Computed values

r2SCAN + SOC predicts that the Na-Sr-Mg-Bi compound Na$_2$SrMgBi$_2$ (Pmc2$_1$, No. 26) has a r2SCAN gap with SOC of 0.06 eV.